With r²SCAN, we obtain for CaRhPdP2 (space group I-4m2) an energy above the hull (EAH) of 63 meV/atom, a cohesive energy of the solid of 4.64 eV per atom, a density of states at the Fermi energy of 0.47 per eV per atom, a bare Sommerfeld coefficient of 5.55 mJ/(mol K²) and a density ρ of 6.45 g/cm³. With r²SCAN, we obtain for IrCaP (space group P2₁3, cubic) an energy above the hull (EAH) of 0.0 meV/atom, a cohesive energy of the solid of 5.33 eV per atom, a density of states at the Fermi energy of 0.19 per eV per atom, a bare Sommerfeld coefficient of 1.35 mJ/(mol K²), a density ρ of 7.40 g/cm³ and a formation energy with SOC of -1.114 eV per atom. Calculations on MoBaAsO₆ (space group P3̄1m, trigonal) with PBEsol+DMFT yield a Sommerfeld coefficient γ of 25.128 mJ/(mol K²). With PBEsol+DMFT at 600 K with a fixed double counting, we obtain for Ti₃HfC₄ (space group R3̄m, rhombohedral) (double counting: fixed, bands: pbesol, kelvin: 600) a magnetic-ion contribution to the states at the poorer edge of the DMFT gap (0 if there is no gap or a wide band sets it) of 0.00 % and an electronic heat capacity coefficient by DMFT of 2.80 mJ/(mol K²). With r²SCAN, we obtain for AlTaTiC (space group P3̄m1, trigonal) an energy above the hull (EAH) of 30 meV/atom, a cohesive energy of the solid of 6.66 eV per atom, a density of states at the Fermi energy of 0.24 per eV per atom, a bare Sommerfeld coefficient of 2.28 mJ/(mol K²), a density ρ of 7.90 g/cm³ and a formation energy with SOC of -0.705 eV per atom. With r²SCAN, we obtain for InSn2 (space group C2/m) an energy above the hull (EAH) of 158 meV/atom, a cohesive energy of the solid of 2.82 eV per atom, a density of states at the Fermi energy of 0.50 per eV per atom, a bare Sommerfeld coefficient of 3.54 mJ/(mol K²), a density ρ of 7.24 g/cm³ and a formation energy with SOC of 0.162 eV per atom. Calculations on CrPSe3S (space group C2/m) with r²SCAN+rVV10 yield a CV,m at 50 K of 39.0 J/(mol K), a CV,m at 100 K of 79.8 J/(mol K), a CV,m at 200 K of 119.4 J/(mol K), a CV,m at 298 K of 133.8 J/(mol K), a CV,m at 600 K of 145.2 J/(mol K) and a CV,m at 1000 K of 148.2 J/(mol K). With r²SCAN+rVV10, we obtain for NH₈F₅ (space group I4₁/a, tetragonal) a CV,m at 50 K of 50 J/(mol K), a CV,m at 100 K of 97 J/(mol K), a CV,m at 200 K of 146 J/(mol K), a CV,m at 298 K of 176 J/(mol K), a CV,m at 600 K of 231 J/(mol K) and a CV,m at 1000 K of 272 J/(mol K). With PBEsol+DMFT, we obtain for Mn₃B₂ (space group P4/mbm, tetragonal) (at 6 GPa) a Sommerfeld coefficient γ of 38.015 mJ/(mol K²). With PBEsol+DMFT, we obtain for TiCrAs (space group P-62m) a Sommerfeld coefficient γ of 5.811 mJ/(mol K²). With r²SCAN, we obtain for Lu₂CaO₄ (space group Pnma, orthorhombic) a vibrational entropy at 50 K of 11.9 J/(mol K), a vibrational entropy at 100 K of 43.4 J/(mol K), a vibrational entropy at 200 K of 108.5 J/(mol K), a vibrational entropy at 298 K of 161.0 J/(mol K), a vibrational entropy at 600 K of 270.9 J/(mol K) and a vibrational entropy at 1000 K of 357.0 J/(mol K). Calculations on Cu₄Pt₇Pd (space group P3̄m1, trigonal) with r²SCAN yield an energy above the hull (EAH) of 19 meV/atom, a cohesive energy of the solid of 5.08 eV per atom, a density of states at the Fermi energy of 0.92 per eV per atom, a bare Sommerfeld coefficient of 26.2 mJ/(mol K²), a density ρ of 16.87 g/cm³ and a formation energy with SOC of -0.123 eV per atom. With PBEsol+DMFT, we obtain for CoRu₂ (space group P3̄m1, trigonal) a Sommerfeld coefficient γ of 15.849 mJ/(mol K²). Calculations on Ni₂UB₂C (space group I4/mmm, tetragonal) with r²SCAN yield an energy above the hull (EAH) of 0.0 meV/atom, a cohesive energy of the solid of 6.23 eV per atom, a density of states at the Fermi energy of 0.79 per eV per atom, a bare Sommerfeld coefficient of 11.22 mJ/(mol K²), a density ρ of 10.01 g/cm³ and a formation energy with SOC of -0.451 eV per atom. Calculations on HfTaOx glass (Hf:Ta = 82:18) with r²SCAN+rVV10 (remark: a learned potential made the glass) yield a vibrational entropy at room temperature of 2.44 k_B per atom and a zero point energy EZP of 68.6 meV/atom. With r²SCAN+rVV10, we obtain for Gd₂BaSe₄ (space group Pnma, orthorhombic) a CV,m at 50 K of 78.4 J/(mol K), a CV,m at 100 K of 136.5 J/(mol K), a CV,m at 200 K of 163.8 J/(mol K), a CV,m at 298 K of 169.4 J/(mol K), a CV,m at 600 K of 173.6 J/(mol K) and a CV,m at 1000 K of 174.3 J/(mol K). Calculations on SnSr₃N (space group Pm3̄m, cubic) with r²SCAN+rVV10 yield a vibrational entropy at 50 K of 32.0 J/(mol K), a vibrational entropy at 100 K of 83.0 J/(mol K), a vibrational entropy at 200 K of 154.5 J/(mol K), a vibrational entropy at 298 K of 200.5 J/(mol K), a vibrational entropy at 600 K of 285.5 J/(mol K) and a vibrational entropy at 1000 K of 349.0 J/(mol K). Calculations on MgZr4Ru5 (space group P4/mmm) with r²SCAN yield an energy above the hull (EAH) of 32 meV/atom, a cohesive energy of the solid of 6.19 eV per atom, a density of states at the Fermi energy of 0.37 per eV per atom, a bare Sommerfeld coefficient of 8.7 mJ/(mol K²) and a density ρ of 8.79 g/cm³. With r²SCAN, we obtain for GaZn₆Ag₅ (space group Immm, orthorhombic) an energy above the hull (EAH) of 42 meV/atom, a cohesive energy of the solid of 2.17 eV per atom, a density of states at the Fermi energy of 0.23 per eV per atom, a bare Sommerfeld coefficient of 6.4 mJ/(mol K²) and a density ρ of 8.93 g/cm³. Calculations on Sc3NiIn5 (space group P-62m) with r²SCAN yield an energy above the hull (EAH) of 40 meV/atom, a cohesive energy of the solid of 3.66 eV per atom, a density of states at the Fermi energy of 0.36 per eV per atom, a bare Sommerfeld coefficient of 7.56 mJ/(mol K²) and a density ρ of 6.69 g/cm³. Calculations on SrWF5 (space group C2/c) with r²SCAN+U yield a vibrational entropy at 50 K of 27.3 J/(mol K), a vibrational entropy at 100 K of 74.9 J/(mol K), a vibrational entropy at 200 K of 154.0 J/(mol K), a vibrational entropy at 298 K of 211.4 J/(mol K), a vibrational entropy at 600 K of 324.8 J/(mol K) and a vibrational entropy at 1000 K of 411.6 J/(mol K). With PBEsol+DMFT, we obtain for NiGa2Al (space group Cmcm) a Sommerfeld coefficient γ of 2.396 mJ/(mol K²). With PET-MAD, harmonic, on a structure that the potential relaxed and DFT didn't, we obtain for TaAuO₄ (space group P2₁/c, monoclinic) an ω_upper/ω_lower of the lowest phonon gap (MLIP, 1 if none) of 1.15, a ZPE (MLIP) of 65.9 meV/atom and a S_vib (298 K, MLIP) of 126.0 J/(mol K). With r²SCAN, we obtain for AlCuPd₄ (space group Cmmm, orthorhombic) an energy above the hull (EAH) of 0.0 meV/atom, a cohesive energy of the solid of 4.48 eV per atom, a density of states at the Fermi energy of 0.32 per eV per atom, a bare Sommerfeld coefficient of 4.56 mJ/(mol K²) and a density ρ of 10.2 g/cm³. With PBEsol+DMFT, we obtain for Rh₈Ir(001) surface (space group I4/mmm, tetragonal) (d_slab = 3.8 Å) a Sommerfeld coefficient γ of 70.254 mJ/(mol K²). With r²SCAN+rVV10, we obtain for InCaSr₂O (space group P4/mmm, tetragonal) an energy above the hull (EAH) of 43 meV/atom, a cohesive energy of the solid of 3.85 eV per atom, a density of states at the Fermi energy of 0.41 per eV per atom, a bare Sommerfeld coefficient of 4.85 mJ/(mol K²) and a density ρ of 4.40 g/cm³. Calculations on D022 Al₃Ta with r²SCAN yield a CV,m at 50 K of 11.2 J/(mol K), a CV,m at 100 K of 40.0 J/(mol K), a CV,m at 200 K of 74.8 J/(mol K), a CV,m at 298 K of 87.2 J/(mol K), a CV,m at 600 K of 96.4 J/(mol K) and a CV,m at 1000 K of 98.4 J/(mol K). With PBEsol+DMFT, we obtain for Mn₂C (space group Pnnm, orthorhombic) a Sommerfeld coefficient γ of 21.891 mJ/(mol K²). Calculations on IrBa₃Cl₂ (space group C2/m, monoclinic) with r²SCAN+rVV10 yield an energy above the hull (EAH) of 26 meV/atom, a cohesive energy of the solid of 4.42 eV per atom, a density of states at the Fermi energy of 0.65 per eV per atom, a bare Sommerfeld coefficient of 9.18 mJ/(mol K²), a density ρ of 5.67 g/cm³ and a formation energy with SOC of -1.587 eV per atom. Calculations on Ag₄I₃Br (space group I4̄2m, tetragonal) with r²SCAN+rVV10 yield a vibrational entropy at 50 K of 140.8 J/(mol K), a vibrational entropy at 100 K of 247.2 J/(mol K), a vibrational entropy at 200 K of 376.0 J/(mol K), a vibrational entropy at 298 K of 453.6 J/(mol K), a vibrational entropy at 600 K of 592.0 J/(mol K) and a vibrational entropy at 1000 K of 693.6 J/(mol K). Calculations on Sr₃Ba₅ (space group Pmm2, orthorhombic) with r²SCAN yield an energy above the hull (EAH) of 0.0 meV/atom, a cohesive energy of the solid of 2.00 eV per atom, a density of states at the Fermi energy of 0.42 per eV per atom, a bare Sommerfeld coefficient of 7.92 mJ/(mol K²) and a density ρ of 3.14 g/cm³. With r²SCAN, we obtain for Mg₅Eu₃Ge₅ (space group Pnma, orthorhombic) an energy above the hull (EAH) of 0.0 meV/atom, a cohesive energy of the solid of 3.24 eV per atom, a density of states at the Fermi energy of 0.17 per eV per atom, a bare Sommerfeld coefficient of 5.3 mJ/(mol K²) and a density ρ of 5.26 g/cm³.